Computed values

According to DFT-HSE06, monoclinic ordered Ba₀.₅Sr₀.₅NiZnSiGe in #3 (2/2 SL) has an atomic volume of 18.8 A^3/atom.
According to DFT-r2SCAN, monoclinic ordered Ba₂.₅Sr₀.₅Pd₂ in #12 has an atomic volume of 39.6 A^3/atom.
At the rVV10 level, trigonal Hf₂TiS₆ in #164 (biaxial ε∥ = +2%, (0001) plane) shows an atomic volume of 22.4 A^3/atom.
At the r²SCAN+rVV10 level, monoclinic Rb₂U₂HfTe₆ in #12 shows an atomic volume of 39.1 A^3/atom.